Calculated properties

r2SCAN gives PtAuIn2 (P-3m1) a volume of the conventional unit cell (4 atoms) of 85.52 Å³.
HSE06 gives ordered inverse spinel zinc orthostannate (P4122) a volume of the conventional unit cell of 325.4 Å³, a number of atoms in the cell of 28 and a volume per atom of 11.62 Å³.
r2SCAN+D4 predicts that CdGa2Ge2Te2I2 (P-3m1) has a unit-cell volume of 275.8 Å³, a number of formula units Z of 1 and a volume per atom of 30.65 Å³.
PET-MAD-S 1.6 (machine-learned potential) gives Sr2Ca2Bi2S (I4/mmm) a volume of the unit cell (Z = 2) of 481.8 Å³.
PBE gives Sc2In3Al3N8 (Cmm2) a cell volume of 432.1 Å³ and a number of atoms in the cell of 32.
SevenNet-l3i5+D3(BJ) (machine-learned potential) gives Si3Ge5O16 (P1) a volume of the conventional unit cell of 305.2 Å³ and a number of atoms in the cell of 24.
r2SCAN gives CsBi2F7 (C2/m) a cell volume (20 atoms) of 389.8 Å³.
r2SCAN+D3(BJ) predicts that C6H4INO (P21) has a volume of the unit cell (Z = 2) of 331.4 Å³.